DFT results

Crystal	Space group	System	Functional	Result
Hf3NbCN2	Imm2	-1% uniaxial strain along [001]	r2SCAN	N(E) within ~0.2 eV of E_F 0.424 states/eV per atom; strain energy E_s 1.741 meV per atom; uniaxial stress σ (positive in tension) -4.012 GPa
2H-CrS2	P63/mmc	-	r2SCAN+rVV10	EFG tensor eigenvalue V_zz for Cr -5.02 ×10²¹ V/m²; EFG asymmetry (Cr) 0.74; modulus of the chromium nuclear quadrupole coupling e²Qq/h 18.2 MHz; position of the highest-frequency peak in the chromium NQR spectrum 9.89 MHz; EFG tensor eigenvalue V_zz for S -6.18 ×10²¹ V/m²; EFG asymmetry (S) 0.07